Computed values

## Fe₂SeS₃ (No. 6)
DFT-r2SCAN results
remark: signs depend on the cell's orientation
ionic contribution to the electro-optic coefficient r21: -0.30 pm/V
ionic contribution to the electro-optic coefficient r11: -0.25 pm/V
ionic contribution to the electro-optic coefficient r31: -0.15 pm/V
ionic contribution to the electro-optic coefficient r13: -0.16 pm/V
ionic contribution to the electro-optic coefficient r62: -0.14 pm/V
ionic contribution to the electro-optic coefficient r23: -0.09 pm/V